{"compound": "As2Te2S", "space_group": "R-3m", "method": "HSE", "theoretical least direct gap [eV]": 0.95, "theoretical band gap with spin-orbit coupling [eV]": 0.70}
{"compound": "3C-SiC", "space_group": "F-43m", "method": "OFR2", "theoretical least direct gap [eV]": 4.61, "observed": "smallest direct gap = 6.0 eV (3C, 298 K)"}
{"compound": "IrP3O9", "space_group": "P-1", "method": "HSE", "theoretical least direct gap [eV]": 4.27, "theoretical band gap with spin-orbit coupling [eV]": 4.10, "theoretical least direct gap with spin-orbit coupling [eV]": 4.16}
{"compound": "BaSr2BiO6", "space_group": "P21/c", "method": "HSE", "theoretical least direct gap [eV]": 0.12}